| crystal | space group | theory | remark | magnetization M [Bohr magnetons per atom] |
|---|---|---|---|---|
| ZrNbGe | I4/mmm, no. 139 | r2SCAN | - | 0.0 |
| Fe3NiB2 | Fmm2, no. 42 | r2SCAN | - | 1.2 |
| strontium fluoride chloride | R-3m, no. 166 | r²SCAN+rVV10 | - | 0.0 |
| YZnAsO | P4/nmm, no. 129 | r2SCAN | - | 0.0 |
| rubidium fluosilicate | Fm-3m, no. 225 | r2SCAN | - | 0.0 |
| W2Se3S | P-6m2 | optB86b-vdW | - | 0.0 |
| GdRhAl | Pnma, no. 62 | PBE | - | 0.0 |
| Nd2NiPbSb | Pmm2, no. 25 | PBE | 4f moments left out | 0.0 |
| Rb2TcNCl5 | I4/mmm, no. 139 | r²SCAN+rVV10 | - | 0.0 |
| TlNbOI4 | C2, no. 5 | r²SCAN+rVV10 | - | 0.0 |
| Cs2AgF3 | Immm, no. 71 | r²SCAN+rVV10 | - | 0.0 |
| CsCrVCl6 | P3m1, no. 156 | r²SCAN+U | - | 0.0 |
| U3Mn2FeGe3 | Imm2, no. 44 | r2SCAN | the magnetic order is undecided | 0.3 |
| PrAg2Zn | Fm-3m, no. 225 | r2SCAN | 4f moments left out | 0.0 |
| AuGa2Bi | P-3m1, no. 164 | PBE | - | 0.0 |
| Eu3BiN | Pm-3m, no. 221 | r²SCAN+rVV10 | - | 4.2 |